First-principles data

crystal; space group; functional; result; observed
monoclinic Sr4UN4; C2/m; r2SCAN+rVV10; "formation energy relative to the convex hull 30 meV per atom; cohesion energy 4.83 eV per atom; density of states at the Fermi level 0.19 per eV per atom; Sommerfeld constant without mass enhancement 4.05 mJ/(mol K²); ρ_calc 5.27 g/cm³; E_form (SOC) -1.191 eV per atom"; -
tetragonal ordered LaIn0.2Ga0.8; P4/mmm; r2SCAN meta-GGA; "formation energy relative to the convex hull 60 meV per atom; cohesion energy 3.97 eV per atom; density of states at the Fermi level 0.46 per eV per atom; Sommerfeld constant without mass enhancement 2.16 mJ/(mol K²); ρ_calc 6.54 g/cm³"; -
WCrAl; P3m1; r2SCAN meta-GGA; "formation energy relative to the convex hull 136 meV per atom; cohesion energy 5.03 eV per atom; density of states at the Fermi level 0.09 per eV per atom; Sommerfeld constant without mass enhancement 0.63 mJ/(mol K²); ρ_calc 10.16 g/cm³; E_form (SOC) -0.005 eV per atom"; -
Yb2TcH6; Fm-3m; r2SCAN meta-GGA; "formation energy relative to the convex hull 0.0 meV per atom; cohesion energy 3.35 eV per atom; density of states at the Fermi level 1.20 per eV per atom; Sommerfeld constant without mass enhancement 25.38 mJ/(mol K²); ρ_calc 8.39 g/cm³; E_form (SOC) -0.667 eV per atom"; -
BaNi2Ga2; P21/c; r2SCAN meta-GGA; "formation energy relative to the convex hull 24 meV per atom; cohesion energy 3.80 eV per atom; density of states at the Fermi level 0.50 per eV per atom; Sommerfeld constant without mass enhancement 5.95 mJ/(mol K²); ρ_calc 6.52 g/cm³"; -
hexagonal CaRh6Ge3Si; P-6m2; r2SCAN meta-GGA; "formation energy relative to the convex hull 0.0 meV per atom; cohesion energy 5.44 eV per atom; density of states at the Fermi level 0.40 per eV per atom; Sommerfeld constant without mass enhancement 10.3 mJ/(mol K²); ρ_calc 9.02 g/cm³"; -
Fe5Co3; C2; r2SCAN meta-GGA; "formation energy relative to the convex hull 28 meV per atom; cohesion energy 4.84 eV per atom; density of states at the Fermi level 0.34 per eV per atom; Sommerfeld constant without mass enhancement 6.48 mJ/(mol K²); ρ_calc 8.27 g/cm³"; -
K2HgSnSb2; P3m1; r2SCAN+rVV10; "formation energy relative to the convex hull 51 meV per atom; cohesion energy 2.33 eV per atom; density of states at the Fermi level 0.012 per eV per atom; Sommerfeld constant without mass enhancement 0.18 mJ/(mol K²); ρ_calc 5.02 g/cm³; E_form (SOC) -0.406 eV per atom"; -
monoclinic Ba3NSe; C2/c; r2SCAN+rVV10; "formation energy relative to the convex hull 110 meV per atom; cohesion energy 4.07 eV per atom; density of states at the Fermi level 0.04 per eV per atom; Sommerfeld constant without mass enhancement 0.50 mJ/(mol K²); ρ_calc 4.68 g/cm³"; -
Mn2Se3S; P-3m1; r2SCAN+rVV10; "formation energy relative to the convex hull 5 meV per atom; cohesion energy 3.73 eV per atom; density of states at the Fermi level 0.24 per eV per atom; Sommerfeld constant without mass enhancement 3.42 mJ/(mol K²); ρ_calc 5.18 g/cm³"; -
orthorhombic EuTa2N4; Cmcm; r2SCAN meta-GGA; "formation energy relative to the convex hull 0.0 meV per atom; cohesion energy 6.73 eV per atom; density of states at the Fermi level 0.47 per eV per atom; Sommerfeld constant without mass enhancement 7.77 mJ/(mol K²); ρ_calc 11.16 g/cm³; E_form (SOC) -1.409 eV per atom"; -
orthorhombic Nb3AlN; Cmcm; r2SCAN meta-GGA; "formation energy relative to the convex hull 49 meV per atom; cohesion energy 6.30 eV per atom; density of states at the Fermi level 0.49 per eV per atom; Sommerfeld constant without mass enhancement 5.75 mJ/(mol K²); ρ_calc 7.23 g/cm³"; -
orthorhombic Mg2Zn2In; Cmmm; r2SCAN meta-GGA; "formation energy relative to the convex hull 56 meV per atom; cohesion energy 1.85 eV per atom; density of states at the Fermi level 0.32 per eV per atom; Sommerfeld constant without mass enhancement 3.85 mJ/(mol K²); ρ_calc 5.12 g/cm³"; -
tetragonal LaIr2SnAs; P4/nmm; r2SCAN meta-GGA; "formation energy relative to the convex hull 21 meV per atom; cohesion energy 5.68 eV per atom; density of states at the Fermi level 0.33 per eV per atom; Sommerfeld constant without mass enhancement 3.85 mJ/(mol K²); ρ_calc 11.62 g/cm³; E_form (SOC) -0.803 eV per atom"; -
cubic Zr4Ir7Sn6; Im-3m; r2SCAN meta-GGA; "formation energy relative to the convex hull 126 meV per atom; cohesion energy 6.00 eV per atom; density of states at the Fermi level 0.30 per eV per atom; Sommerfeld constant without mass enhancement 12.1 mJ/(mol K²); ρ_calc 12.82 g/cm³; E_form (SOC) -0.555 eV per atom"; -
CaAsI; P21/m; r2SCAN+rVV10; "formation energy relative to the convex hull 13 meV per atom; cohesion energy 3.61 eV per atom; density of states at the Fermi level 0.06 per eV per atom; Sommerfeld constant without mass enhancement 0.45 mJ/(mol K²); ρ_calc 4.63 g/cm³; E_form (SOC) -1.356 eV per atom"; -
InTe; P63/mmc; r2SCAN+rVV10; "formation energy relative to the convex hull 61 meV per atom; cohesion energy 2.95 eV per atom; density of states at the Fermi level 0.31 per eV per atom; Sommerfeld constant without mass enhancement 1.46 mJ/(mol K²); ρ_calc 6.72 g/cm³; E_form (SOC) -0.374 eV per atom"; "InTe (I4/mcm): formation enthalpy -0.373 eV/atom (298 K); InTe (tetragonal, I4/mcm): density 6.29 g/cm³"
rhombohedral Ca2Co2Ni15; R-3m; r2SCAN meta-GGA; "formation energy relative to the convex hull 22 meV per atom; cohesion energy 4.42 eV per atom; density of states at the Fermi level 0.91 per eV per atom; Sommerfeld constant without mass enhancement 40.9 mJ/(mol K²); ρ_calc 7.61 g/cm³"; -
monoclinic LiSr6Ru2O12; C2/m; r2SCAN meta-GGA; "formation energy relative to the convex hull 18 meV per atom; cohesion energy 5.21 eV per atom; density of states at the Fermi level 0.30 per eV per atom; Sommerfeld constant without mass enhancement 14.9 mJ/(mol K²); ρ_calc 5.39 g/cm³"; -
HfTi2Ta; P4/mmm; r2SCAN meta-GGA; "formation energy relative to the convex hull 69 meV per atom; cohesion energy 5.87 eV per atom; density of states at the Fermi level 0.91 per eV per atom; Sommerfeld constant without mass enhancement 8.56 mJ/(mol K²); ρ_calc 9.96 g/cm³; E_form (SOC) 0.049 eV per atom"; -
orthorhombic NiPtO4; Cmmm; r2SCAN+U; "formation energy relative to the convex hull 41 meV per atom; density of states at the Fermi level 0.11 per eV per atom; Sommerfeld constant without mass enhancement 1.56 mJ/(mol K²); ρ_calc 8.42 g/cm³; E_form (SOC) -0.756 eV per atom"; -
tetragonal Y2TiNbGe2; P-4m2; r2SCAN meta-GGA; "formation energy relative to the convex hull 12 meV per atom; cohesion energy 5.29 eV per atom; density of states at the Fermi level 0.49 per eV per atom; Sommerfeld constant without mass enhancement 6.90 mJ/(mol K²); ρ_calc 6.10 g/cm³"; -
triclinic Ca6La2Mn7CrO24; P-1; r2SCAN+U; "formation energy relative to the convex hull 10 meV per atom; density of states at the Fermi level 0.07 per eV per atom; Sommerfeld constant without mass enhancement 6.8 mJ/(mol K²); ρ_calc 5.16 g/cm³"; -
orthorhombic Pd8PtSb2; Immm; r2SCAN meta-GGA; "formation energy relative to the convex hull 21 meV per atom; cohesion energy 4.27 eV per atom; density of states at the Fermi level 0.53 per eV per atom; Sommerfeld constant without mass enhancement 13.6 mJ/(mol K²); ρ_calc 11.84 g/cm³; E_form (SOC) -0.300 eV per atom"; -